Computed values

| crystal | space group | case | method | remark | result |
|---|---|---|---|---|---|
| monoclinic LaS₂H | P2₁/m, No. 11 | - | r2SCAN | - | electron effective mass along [101̄] 1.5 m_0; effective electron mass at 19° to the [101] direction 2.0 m_0; electron effective mass along b 6.1 m_0 |
| CaCuAg | P21/c | - | r2SCAN | metallic, and in good metals electrons carry most of the heat | B/G 3.07; longitudinal speed of sound 3.87 km/s; v_t 1.84 km/s; Debye sound velocity v_D 2.07 km/s; Debye temperature T_D 225 K; glass limit of κ_lat 0.56 W/(m·K) |
| Ni5In2Pb | I4/mmm | - | PET-OMat-S (machine-learned potential) | - | c44 66.63 GPa; ν_VRH 0.386 |
| BaSn5Te6 | C2/m | - | r²SCAN + spin-orbit coupling | - | valence-band spin-splitting energy 0.00 meV; spin-splitting parameter α of the valence band 0.00 eV Å; conduction-band spin splitting Δ_c 0.00 meV; conduction-band spin-splitting constant α 0.00 eV Å |
| BaGa2GeS6 | P1 | - | r2SCAN | - | 44 component of the elastic stiffness tensor in Voigt notation 21.1 GPa; 55 component of the elastic stiffness tensor in Voigt notation 11.4 GPa; 66 component of the elastic stiffness tensor in Voigt notation 18.0 GPa; 14 component of the elastic stiffness tensor in Voigt notation 4.6 GPa; 15 component of the elastic stiffness tensor in Voigt notation -0.6 GPa; 16 component of the elastic stiffness tensor in Voigt notation 5.6 GPa |
| tetragonal ZnRh₆V | P4/mmm, No. 123 | - | r2SCAN | - | rigidity modulus 115 GPa; Young's modulus (Y) 300 GPa; Poisson ratio (ν) 0.30; crystal density 11.2 g/cm³; inverse volume compressibility 249 GPa; A^U 0.60 |
| tetragonal Pt₂BaS₃ | P4₁2₁2, No. 92 | 600 K | r2SCAN | - | phonon thermal conductivity along the a axis 0.91 W/(m·K); b-axis lattice thermal conductivity 0.91 W/(m·K); lattice part of the thermal conductivity along c 0.76 W/(m·K) |
| rhombohedral octalithium plumbate | R3̄, No. 148 | point defect Li(Pb), optimal growth conditions for forming the defect | r²SCAN with HSE06 band edges | - | formation energy with the Fermi level at midgap 3.09 eV |
| orthorhombic SrTeS₃ | P2₁2₁2₁, No. 19 | - | r²SCAN+rVV10 shifted to the HSE06 gap | - | n_∞ 2.73; ε_inf 7.46; RI at 589 nm 3.04; birefringence in the long-wavelength limit 0.034; optical anisotropy Δn (589 nm) 0.073; direct-transition absorption onset at α = 1 × 10⁴ cm⁻¹ 2.67 eV |
| cubic AgNiTi₂ | Fm3̄m, No. 225 | cell parameters taken from Sc₂NiAg | HSE06 | - | density of states within about 0.2 eV of the Fermi energy 0.444 states/eV per atom; near-E_F spin polarization -11.40 %; highest spin magnetic moment among all atomic sites 1.043 μ_B |
| triclinic BaGeB₂S₆ | P1, No. 1 | - | r2SCAN | - | calculated band gap E_g 2.89 eV |
| triclinic Ti₁₉O₃₀ | P1, No. 1 | - | r²SCAN+U shifted to the HSE06 gap | - | calculated energy difference ΔE (absorption onset minus band gap) 0.00 eV; direct-transition absorption onset at α = 10 × 10⁴ cm⁻¹ 1.69 eV; α_direct at λ = 589 nm 21 per μm; ideal solar conversion efficiency of a 0.5 micron thick PV cell without phonon-assisted absorption 33.1 % |
| monoclinic Cu₃KSe₂ | C2/m, No. 12 | - | r²SCAN + spin-orbit coupling | The undoped crystal's own electrons and holes change the coefficient by 10 μV/K or more up to 10¹⁹ per cm³ at 600 K and up to 10²⁰ at 900 K, and the second set's often at heavier doping and lower temperature too. Those values, of which some even have their sign reversed, hang on the gap, and on giving electrons and holes the same relaxation time. r2SCAN usually makes a gap too narrow. HSE06 gives these bands a gap of 1.02 eV | ratio of electrical conductivity to relaxation time along the highest-conductivity axis at 300 K without doping 0.0021 ×10¹⁸ per Ω m s; ratio of electrical conductivity to relaxation time along the highest-conductivity axis at 600 K without doping 0.18 ×10¹⁸ per Ω m s; ratio of electrical conductivity to relaxation time along the highest-conductivity axis at 900 K without doping 1.0 ×10¹⁸ per Ω m s; undoped electrical conductivity over relaxation time along the second principal axis at 300 K 0.0016 ×10¹⁸ per Ω m s; undoped electrical conductivity over relaxation time along the second principal axis at 600 K 0.17 ×10¹⁸ per Ω m s; undoped electrical conductivity over relaxation time along the second principal axis at 900 K 0.94 ×10¹⁸ per Ω m s |
| rhombohedral AcCe₃La₄N₈ | R3̄m, No. 166 | - | r2SCAN | - | N 2p partial density of states at the Fermi level per eV per N atom 0.036 |
| orthorhombic InSb₃ | Cmcm, No. 63 | - | r²SCAN+rVV10 | - | calculated E_g^SOC 0.00 eV |
| ScNiGa₂/ZnS(001) interface | - | - | r2SCAN | - | interfacial energy 0.30 J/m^2 |